Computed values

DFT-HSE06 gives RbPdUS₃ (Cmcm) a calculated minimum direct band gap of 1.28 eV.